{"formula": "LiF", "sg": "F-43m", "xc": "r²SCAN+D3(BJ)", "unit cell volume [Å³]": 78.89, "number of formula units Z": 4}
{"formula": "Sc2Rh4ZnIn", "sg": "R-3m", "xc": "r²SCAN+rVV10", "unit-cell volume (hexagonal axes) [Å³]": 369.8, "number of formula units Z": 3, "volume per atom [Å³]": 15.41}
{"formula": "LiIr2Sn", "sg": "Fm-3m", "xc": "r2SCAN", "volume of the unit cell (16 atoms) [Å³]": 234.2}
{"formula": "litharge (PbO)", "xc": "r²SCAN+rVV10", "unit cell volume [Å³]": 79.30, "number of atoms in the cell": 4, "volume per atom [Å³]": 19.83}
{"formula": "YNi3AuB", "sg": "P6/mmm", "xc": "r2SCAN", "unit-cell volume (Z = 2) [Å³]": 161.8, "volume per atom [Å³]": 13.48}
{"formula": "AuCu3-type LaTl3", "xc": "SevenNet-0 (machine-learned potential)", "volume of the unit cell [Å³]": 117.7, "number of formula units Z": 1, "volume per atom [Å³]": 29.42}
{"formula": "MgLaSn", "sg": "Fmmm", "xc": "r2SCAN", "unit cell volume [Å³]": 696.0, "number of formula units Z": 8}
{"formula": "wurtzite AlSb", "xc": "PBEsol", "volume of the unit cell (Z = 2) [Å³]": 117.3}
{"formula": "BaAg2AlSe4", "sg": "I-42m", "xc": "HSE06", "volume of the conventional unit cell [Å³]": 418.4, "number of formula units Z": 2}
{"formula": "CaRuAsF", "sg": "P4/nmm", "xc": "r2SCAN", "unit cell volume (8 atoms) [Å³]": 133.2}
{"formula": "PbBr2", "sg": "R-3m", "xc": "rev-vdW-DF2", "cell volume V (hexagonal axes, 18 atoms) [Å³]": 637.8}
{"formula": "RbPdNp2Se4", "sg": "Cmcm", "xc": "r²SCAN+rVV10", "volume of the conventional unit cell (32 atoms) [Å³]": 870.1, "volume per atom [Å³]": 27.19}